Q: What does r2SCAN+U give for monoclinic KCrV2O7 [P2/c]?
A: The electron density of states mass is 6.5 m_e, the effective density of conduction states at 300 K is 4.1e+20 per cm³, the distance to the next conduction band of its spin is 0.04 eV, the distance to the conduction bottom of the other spin is 0.03 eV, the hole mass is 12 m_e and the hole density of states mass is 14 m_e.

Q: What does r2SCAN meta-GGA give for tetragonal BaZn2Sn2O7 [I4/mmm]?
A: The electron density of states mass is 0.26 m_e, the effective density of conduction states at 300 K is 3.4e+18 per cm³, the distance to the next conduction band is 2.42 eV, the hole mass is 1.7 m_e, the hole density of states mass is 4.6 m_e and the effective density of valence states at 300 K is 2.5e+20 per cm³.

Q: What does r2SCAN meta-GGA give for orthorhombic Ag2HgF4 [Imma]?
A: The electron density of states mass is 0.44 m_e, the effective density of conduction states at 300 K is 7.4e+18 per cm³, the distance to the next conduction band is 3.43 eV, the hole mass is 5.6 m_e, the hole density of states mass is 9.3 m_e and the effective density of valence states at 300 K is 7.1e+20 per cm³.

Task: estimate the r2SCAN meta-GGA result for Ba2Zn(PO4)2 [C2/m].
Answer: electron density of states mass 0.60 m_e, effective density of conduction states at 300 K 1.2e+19 per cm³, distance to the next conduction band 1.44 eV, hole mass 2.2 m_e, hole density of states mass 2.5 m_e and effective density of valence states at 300 K 9.6e+19 per cm³

Q: What does r2SCAN+U+rVV10 give for orthorhombic Na2MnI2Br2 [Cmmm]?
A: The electron density of states mass is 4.1 m_e, the effective density of conduction states at 300 K is 2.1e+20 per cm³, the distance to the next conduction band of its spin is 0.42 eV, the hole mass is 0.97 m_e, the hole density of states mass is 4.5 m_e and the effective density of valence states at 300 K is 2.4e+20 per cm³.

Task: estimate the r2SCAN meta-GGA result for rhombohedral Pb3(AsO4)2 [R-3m].
Answer: electron density of states mass 2.2 m_e, effective density of conduction states at 300 K 8e+19 per cm³, distance to the next conduction band 0.81 eV, hole mass 1.9 m_e, hole density of states mass 9.3 m_e and effective density of valence states at 300 K 7.1e+20 per cm³

Q: What does r2SCAN+rVV10 give for C8H6O2N2S4 [P-1]?
A: The electron density of states mass is 2.6 m_e, the effective density of conduction states at 300 K is 1.1e+20 per cm³, the distance to the next conduction band is 1.74 eV, the hole mass is 0.85 m_e, the hole density of states mass is 1.6 m_e and the effective density of valence states at 300 K is 5.2e+19 per cm³.

Q: What does r2SCAN meta-GGA give for Ba3Lu4O9 [R32]?
A: The electron density of states mass is 1.4 m_e, the effective density of conduction states at 300 K is 3.9e+19 per cm³, the distance to the next conduction band is 0.89 eV, the hole mass is 3.2 m_e, the hole density of states mass is 3.2 m_e and the effective density of valence states at 300 K is 1.5e+20 per cm³.